compound, space group, method, remark, result
tetragonal lead hafnium titanium oxide Pb2HfTiO6, "P4mm, tetragonal", PET-OMat-S (machine-learned potential), -, volume of the unit cell 138.2 Å³; number of formula units Z 1; volume per atom 13.82 Å³
trigonal francium cesium sodium antimonide FrCsNaSb, "P-3m1, trigonal", r2SCAN meta-GGA, -, unit cell volume 379.9 Å³; number of atoms in the cell 8
trigonal Sn3S3Se2Te, "P3m1, trigonal", rev-vdW-DF2, -, unit-cell volume (9 atoms) 228.9 Å³
Li3As, P63/mmc, DFT (PBE), -, unit cell volume 128.6 Å³; number of atoms in the cell 8; volume per atom 16.07 Å³
CoTe, P63/mmc, DFT-LDA, -, unit-cell volume (4 atoms) 64.72 Å³; volume per atom 16.18 Å³
o-Ni4B3, -, DFT (PBEsol), -, volume of the unit cell 228.4 Å³; number of formula units Z 4
monoclinic magnesium tin zinc oxide MgSnZn2O4, "Pm, monoclinic", MACE-MPA-0 (machine-learned potential), -, unit cell volume (8 atoms) 112.8 Å³; volume per atom 14.11 Å³
monoclinic Pb5SnSe4Te2, "Pm, monoclinic", DFT (PBEsol), -, conventional cell volume (Z = 1) 357.1 Å³
tetragonal intermetallic MoNi2Ru, "P4/mmm, tetragonal", BLYP, -, volume of the conventional unit cell 53.56 Å³; number of atoms in the cell 4; volume per atom 13.39 Å³
rhombohedral Ga7P2Bi4Sb, "R3m, rhombohedral", HSE12s, -, unit-cell volume (hexagonal axes) 1174 Å³; number of formula units Z 3; volume per atom 27.96 Å³
monoclinic cobalt nickel vanadium oxide CoNiV4O12, "C2, monoclinic", PBE+U, -, conventional cell volume 503.3 Å³; number of formula units Z 2
tetragonal strontium bismuth sulfide Sr8Bi5S, "I-4, tetragonal", r2SCAN+rVV10, -, cell volume V 991.8 Å³; number of atoms in the cell 28
tetragonal Cs3Ag2Cl3I2, "I4/mmm, tetragonal", r2SCAN meta-GGA, -, volume of the conventional unit cell (20 atoms) 832.1 Å³
tetragonal manganese cadmium zinc oxide Mn2CdZnO4, "P4/mmm, tetragonal", DFT (PBE), not the ground state, unit cell volume (8 atoms) 93.80 Å³
BaSO4, Pnma, r2SCAN+rVV10, -, unit cell volume (Z = 4) 341.0 Å³; volume per atom 14.21 Å³
orthorhombic Al3NPAs, "Imm2, orthorhombic", revTPSS, -, cell volume V 205.4 Å³; number of formula units Z 2
triclinic magnesium tin sulfide MgSn18S41, "P1, triclinic", r2SCAN+rVV10, -, volume of the unit cell (60 atoms) 1451 Å³
monoclinic indium aluminum arsenide In2Al3As5, "C2, monoclinic", r2SCANh, -, cell volume 494.6 Å³; number of formula units Z 2
rhombohedral manganese orthotellurate, "R-3, rhombohedral", r2SCAN meta-GGA, -, unit-cell volume (hexagonal axes) 721.8 Å³; number of formula units Z 6
KSc3In2Se6, Cmcm, r2SCAN+rVV10, -, cell volume V 1209 Å³; number of formula units Z 4
monoclinic In2SnGeBi2, "Pm, monoclinic", DFT (PBEsol), -, cell volume V 158.3 Å³; number of atoms in the cell 6
orthorhombic CdZnHg2STe3, "Amm2, orthorhombic", r2SCAN meta-GGA, -, volume of the conventional unit cell (16 atoms) 497.9 Å³
orthorhombic strontium lead vanadium oxide SrPb3V2O8, "Amm2, orthorhombic", r2SCAN meta-GGA, -, volume of the conventional unit cell 376.4 Å³; number of formula units Z 2
Ba2ZnZrS5, I4/mmm, r2SCAN meta-GGA, -, unit-cell volume (Z = 4) 1030 Å³; volume per atom 28.61 Å³
GeSe2, P41212, MACE-MPA-0 (machine-learned potential), -, conventional cell volume (Z = 4) 341.4 Å³
body-centered tetragonal zinc oxide, -, DFT (PBEsol), -, unit cell volume 99.28 Å³; number of atoms in the cell 8; volume per atom 12.41 Å³
AlB2-type MnB2, P6/mmm, r2SCAN meta-GGA, -, unit cell volume (3 atoms) 23.67 Å³
tetragonal NiZn, -, DFT (PBEsol), -, cell volume (Z = 1) 22.99 Å³
Cs3NaAu2As2, Pm, HSE06 hybrid DFT, -, conventional cell volume 285.5 Å³; number of formula units Z 1
tetragonal Al4SnSiSe2, "I-4, tetragonal", DFT (PBEsol), -, cell volume 399.2 Å³; number of atoms in the cell 16
BaCaFeH6, F-43m, DFT (PBEsol), -, cell volume (Z = 4) 411.4 Å³; volume per atom 11.43 Å³
antiperovskite La3InN, Pm-3m, PET-OMat-S (machine-learned potential), -, volume of the conventional unit cell (Z = 1) 135.9 Å³